Calculated properties

According to r2SCAN, cubic MgZrIr₂ [Fm3̄m] has a σ_abs/V for a small spherical nanoparticle in water at λ = 400–700 nm of 17 μm²/μm³ and a σ_abs/V for a small spherical nanoparticle in water at λ = 700–1350 nm of 3.4 μm²/μm³. According to HSE06, the Mg_{Ca} defect in tetragonal ordered Sr₀.₅Ca₀.₅Si₂ [I4̄m2] (site fraction 1/5) has an energy of substitution of 2.00 eV.